DFT results

| Compound | Symmetry | Functional | Result |
|---|---|---|---|
| GdPdPtIn | P63mc | r2SCAN | unit cell volume 163.9 Å³; number of formula units Z 2 |
| MgPdBi2 | P4/nmm, #129 | r2SCAN+rVV10 | unit cell volume (Z = 2) 188.6 Å³ |
| Ga3AsP2 | P6_3mc, #186 | r2SCAN | unit cell volume (Z = 2) 252.7 Å³ |
| Ba3SrCo4O12 | Pm, #6 | r2SCAN+U | unit cell volume (20 atoms) 260.4 Å³ |
| Y3Ir3Al | Cmcm, #63 | r2SCAN | unit cell volume 577.6 Å³; number of formula units Z 4; volume per atom 20.63 Å³ |
| rock-salt magnesium sulfide | - | BEEF-vdW | unit cell volume 144.6 Å³; number of formula units Z 4; volume per atom 18.08 Å³ |
| zinc-blende gallium arsenide | F-43m, #216 | PET-OMat-S+D3(BJ) (machine-learned potential) | unit cell volume (8 atoms) 183.7 Å³ |
| HfTaS2Se2 | P2/m, #10 | rev-vdW-DF2 | unit cell volume (Z = 1) 130.7 Å³ |
| SrCa2In4O9 | R32 | SevenNet-0+D3(BJ) (machine-learned potential) | unit cell volume (hexagonal axes, Z = 3) 684.9 Å³ |
| PbReO4F | C2/m, #12 | r2SCAN+rVV10 | unit cell volume (Z = 4) 541.5 Å³ |
| Li2TaOsO6 | R3, #146 | PBE | unit cell volume (hexagonal axes, Z = 3) 317.8 Å³ |
| PbZnO2 | R-3m, #166 | rev-vdW-DF2 | unit cell volume (hexagonal axes, 24 atoms) 386.7 Å³; volume per atom 16.11 Å³ |
| CuHg2GaS4 | I-4, #82 | HISS | unit cell volume 348.4 Å³; number of atoms in the cell 16; volume per atom 21.77 Å³ |
| FeBe3 | Pm-3m, #221 | r2SCAN | unit cell volume 34.12 Å³; number of formula units Z 1 |
| TaCo2Al | Fm-3m | SevenNet-l3i5 (machine-learned potential) | unit cell volume (16 atoms) 211.2 Å³ |
| K6Au4BrCl | I4/mmm, #139 | PBEsol | unit cell volume 693.1 Å³; number of formula units Z 2; volume per atom 28.88 Å³ |
| PtGaO4 | Cmmm, #65 | r2SCAN | unit cell volume (12 atoms) 126.0 Å³ |
| Bi2Mg15Cd8Se23 | P1, #1 | HSEsol | unit cell volume 1310 Å³; number of formula units Z 1 |
| lithium aluminum disulfide | P6_3/mmc, #194 | r2SCAN+D4 | unit cell volume (8 atoms) 154.1 Å³; volume per atom 19.27 Å³ |
| Cs2SrPbCl6 | Fm-3m, #225 | PBEsol | unit cell volume (Z = 4) 1423 Å³ |
| CrNi6Si | P4/mmm, #123 | PBEsol | unit cell volume 84.05 Å³; number of formula units Z 1 |
| Mn6CoRu | Cmmm, #65 | r2SCAN | unit cell volume 215.4 Å³; number of formula units Z 2 |
| ZrGaH3 | Cmcm | SevenNet-0 (machine-learned potential) | unit cell volume (Z = 4) 204.5 Å³ |
| MgO | Fm-3m | revPBE+D3 | unit cell volume (8 atoms) 73.92 Å³ |